Calculations on Cs3Rb(O2)4 in I-42m with r2SCAN yield a cell volume V of 583.4 Å³ and a number of formula units Z of 2.